Calculated properties

With DFT-PBE, we obtain for monoclinic SnGeSi4O12 (C2) a unit cell volume (36 atoms) of 499.1 Å³ and a volume per atom of 13.86 Å³.
Calculations on trigonal Zn2Be2S3Se (P3m1) with DFT (LDA) yield a unit cell volume of 135.2 Å³ and a number of formula units Z of 1.
With r2SCAN+rVV10, we obtain for rhombohedral Li2EuBe2Ge2 (lithium europium beryllium germanide) (R-3m) a volume of the unit cell (hexagonal axes) of 346.7 Å³ and a number of atoms in the cell of 21.
With DFT (r2SCAN), we obtain for tetragonal SrEuFe4P4 (strontium europium iron phosphide) (P4/mmm) a volume of the conventional unit cell of 171.2 Å³ and a number of atoms in the cell of 10.